DFT results

In experiments on ZnAl2S4 (P63mc), the density is 2.6 g/cm³.
Task: estimate the r2SCAN meta-GGA result for zinc aluminum sulfide (space group I-4, tetragonal).
Answer: modulus of rigidity (G) 31.6 GPa, modulus of elasticity in tension 78.7 GPa, Poisson ratio 0.25, crystallographic density D$_{x}$ 2.81 g/cm³, B 51.6 GPa and Ranganathan–Ostoja-Starzewski anisotropy index 0.98

Q: What does r2SCAN meta-GGA give for La$_{2}$PdAu$_{3}$Ge$_{4}$ (space group P-4m2, tetragonal)?
A: The 5d orbital population per La atom (occupied states) is 2.1, the normalized first moment of the occupied La 5d projected density of states about E$_{F}$ is -2.64 eV, the 4f orbital population per La atom (occupied states) is 0.2, the normalized first moment of the occupied La 4f projected density of states about E$_{F}$ is -1.94 eV, the 4d orbital population per Pd atom (occupied states) is 9.3 and the normalized first moment of the occupied Pd 4d projected density of states about E$_{F}$ is -3.13 eV.

Task: estimate the mBEEF result for tantalum digermanide (space group I4/mmm, tetragonal).
Answer: electronic density of states near the Fermi level (within about 0.2 eV) 0.268 states/eV per atom and mean Fermi speed 8.010 10⁵ m/s

Q: What does r2SCAN meta-GGA give for VWFe4 (space group P-3m1)?
A: The magnitude of the V spin magnetic moment with spin-orbit coupling is 2.08 μB and the total spin moment M$_{spin}$ with spin–orbit coupling (SOC) is 7.24 μB per formula unit.

Q: What does r2SCAN meta-GGA give for distrontium rhodate (space group I4/mmm, tetragonal)?
A: The J$_{s}$ is 0.14 T and the spin polarisation at the Fermi level is -91 %.

Q: What does r²SCAN+rVV10 with HSE06 band edges give for tetragonal AuI (001) on top of tetragonal SnO$_{2}$ (100)?
A: The valence band offset E$_{v}$(AuI) − E$_{v}$(SnO$_{2}$) is 3.48 eV and the conduction band offset E$_{c}$(AuI) − E$_{c}$(SnO$_{2}$) is 2.73 eV.

Task: estimate the r²SCAN + SOC result for n-type carriers in SrCu$_{2}$SiSe$_{4}$ (space group I222, orthorhombic) (remark: The undoped crystal's own electrons and holes change the coefficient by 10 μV/K or more up to 10¹⁸ per cm³ at 900 K, and the second set's often at heavier doping and lower temperature too. Those values hang on the gap, and on giving electrons and holes the same relaxation time. r2SCAN usually makes a gap too narrow. HSE06 gives these bands a gap of 1.31 eV).
Answer: thermoelectric power (TEP) at 900 K with doping of 1e+18 per cubic centimetre -323 μV K⁻¹, thermoelectric power (TEP) at 900 K with doping of 1e+19 per cubic centimetre -326 μV K⁻¹ and thermoelectric power (TEP) at 900 K with doping of 1e+20 per cubic centimetre -156 μV K⁻¹

Task: estimate the r²SCAN+U + SOC result for hole carriers in 2H delafossite silver cobaltite.
Answer: thermoelectric power (TEP) at 300 K with doping of 1e+18 per cubic centimetre 826 μV K⁻¹, thermoelectric power (TEP) at 300 K with doping of 1e+19 per cubic centimetre 628 μV K⁻¹, thermoelectric power (TEP) at 300 K with doping of 1e+20 per cubic centimetre 430 μV K⁻¹ and thermoelectric power (TEP) at 300 K with doping of 1e+21 per cubic centimetre 231 μV K⁻¹

Task: estimate the DFT (PBEsol) result for CdIn$_{2}$PbO$_{6}$ (space group R3, rhombohedral).
Answer: elastic stiffness coefficient c$_{33}$ 177.0 GPa, elastic stiffness coefficient c$_{44}$ 46.94 GPa, Poisson's ratio (Hill) 0.343, longitudinal acoustic velocity (polycrystalline average) 5.151 km s⁻¹, v$_{t}$ (polycrystal) 2.516 km s⁻¹ and elastic Debye temperature θ$_{D}$ 355.1 K

Task: estimate the r2SCAN meta-GGA result for HgHF$_{3}$ (space group P2$_{1}$/c, monoclinic).
Answer: electric field gradient V$_{zz}$ at H 1.19 ×10²¹ V/m², electric field gradient asymmetry η at the hydrogen nucleus 0.08, size of the H NMR quadrupolar coupling C$_{Q}$ 0.082 MHz and H NQR frequency ν$_{NQR}$ (highest line) 0.063 MHz

Task: estimate the r2SCAN meta-GGA result for VFe$_{3}$Co (space group P2$_{1}$/m, monoclinic).
Answer: electric field gradient V$_{zz}$ at V -0.74 ×10²¹ V/m², electric field gradient asymmetry η at the vanadium nucleus 0.81, size of the V NMR quadrupolar coupling C$_{Q}$ 0.931 MHz, V NQR frequency ν$_{NQR}$ (highest line) 0.185 MHz, electric field gradient V$_{zz}$ at Co 1.29 ×10²¹ V/m² and electric field gradient asymmetry η at the cobalt nucleus 0.36

Q: What does r2SCAN meta-GGA give for Zr$_{2}$TiN$_{3}$ (space group I4/mmm, tetragonal)?
A: The worst-axis ρ$_{0λ}$ is 14.5 ×10⁻¹⁶ Ω m².

Q: What does WC give for MoAsP (space group C2/m, monoclinic)?
A: The mean atomic volume is 15.9 Å^3/atom.

Q: What does HSE06 hybrid DFT give for the neutral $\mathrm{V_{N}}$ defect in Zr$_{2}$ZnN (space group P6$_{3}$/mmc, hexagonal) (calculated in a cell of 32 atoms)?
A: The electronic density of states near the Fermi level (within about 0.4 eV) is 0.372 states/eV per atom.

Q: What does r2SCAN meta-GGA give for Ba$_{3}$LaAu$_{4}$ (space group Pm, monoclinic)?
A: The 5p orbital population per Ba atom (occupied states) is 6.0, the normalized first moment of the occupied Ba 5p projected density of states about E$_{F}$ is -14.16 eV, the 5d orbital population per La atom (occupied states) is 2.4, the normalized first moment of the occupied La 5d projected density of states about E$_{F}$ is -2.17 eV, the 4f orbital population per La atom (occupied states) is 0.1 and the normalized first moment of the occupied La 4f projected density of states about E$_{F}$ is -2.69 eV.

Task: estimate the r²SCAN+rVV10 with HSE06 band edges result for the $\mathrm{Li_{Sn}}$ defect in stannous oxide (space group Pmn2$_{1}$, orthorhombic) (growth conditions most conducive to defect formation) (remark: further charges may be stable).
Answer: defect formation energy at mid-gap 0.85 eV

Task: estimate the r²SCAN+rVV10 result for C$_{26}$H$_{34}$Br$_{2}$N$_{2}$ (space group P-1, triclinic).
Answer: conduction-band effective mass 3.80 m0

Task: estimate the r²SCAN+rVV10 result for amorphous B70H18N12 at 1.861 g/cm³ (remark: a learned potential made the glass).
Answer: modulus of elasticity in tension 168.115 GPa, average coordination number 5.030, mean bond length 1.729 Å, ΔE$_{f}$ -0.085 eV/atom and P -2.048 GPa

Task: estimate the r2SCAN meta-GGA result for CaPt4In6 (space group P-6m2).
Answer: volume-normalized absorption cross section of a small nanosphere in water (400–700 nm) 23 μm²/μm³ and volume-normalized absorption cross section of a small nanosphere in water (700–1350 nm) 3.4 μm²/μm³

Q: What does r²SCAN + SOC give for Tl2PbZrSe4 (space group C2/c) (remark: The undoped crystal's own electrons and holes change the coefficient by 10 μV/K or more up to 10¹⁸ per cm³ at 900 K, and the second set's often at heavier doping and lower temperature too. Those values hang on the gap, and on giving electrons and holes the same relaxation time. r2SCAN usually makes a gap too narrow. HSE06 gives these bands a gap of 0.82 eV)?
A: The intrinsic thermopower along the most conductive direction at 300 K is 175 μV K⁻¹, the intrinsic thermopower along the most conductive direction at 600 K is 120 μV K⁻¹, the intrinsic thermopower along the most conductive direction at 900 K is 151 μV K⁻¹, the 300 K undoped thermopower along the axis of second-highest σ is 75 μV K⁻¹, the 600 K undoped thermopower along the axis of second-highest σ is 72 μV K⁻¹ and the 900 K undoped thermopower along the axis of second-highest σ is 100 μV K⁻¹.

Task: estimate the PET-MAD-S 1.6 (machine-learned potential) result for Zn$_{2}$Al (space group Cmmm, orthorhombic).
Answer: frequency of the lowest Γ-point optical mode (negative values denote imaginary frequencies) 93.95 1/cm

Q: What does HSE06 hybrid DFT give for the $\mathrm{F_{S}}$ defect in boron disulfide (space group P2$_{1}$/c, monoclinic) (4e site (0.39, 0.74, 0.78))?
A: The acceptor level (0/-) above E$_{v}$ is 1.81 eV and the acceptor level (0/-) below E$_{c}$ is 1.46 eV.

Task: estimate the r2SCAN meta-GGA result for zinc nitride fluoride (space group I-42d, tetragonal).
Answer: maximum thickness-shear electromechanical coupling coefficient k² 0.2 %, largest effective e$_{31}$ of a substrate-clamped film 0.14 C/m² and maximum energy harvesting figure of merit 0.19 GPa

Q: What does r2SCAN meta-GGA give for a (100) slab of B2 VRu (space group Pm-3m, cubic) (top layer a half-occupied layer of Ru, then V)?
A: The direction-averaged surface stress (tensile positive) is 3.2 N/m.